Task: estimate the r²SCAN+rVV10 result for ordered Mg0.75Zn0.25Se [P-43m, no. 215] (face: (1 0 0)).
Answer: surface energy of the lowest termination of (100) 0.64 J/m²